Simulation summary

We ran r²SCAN on orthorhombic NiPtCoFe (Pmmm) and found that its magnetic moment per formula unit is 5.93 μB.
When normal spinel In₂MgO₄ is calculated with PBE, the total magnetic moment is 0.00 μB per formula unit.